DFT results

Sn5Se7 (C2/m) by HSE06 + spin-orbit coupling => intrinsic carrier density at 300 K 1.7e+20 per cm³, intrinsic carrier density at 600 K 2.3e+20 per cm³, intrinsic carrier density at 900 K 3.3e+20 per cm³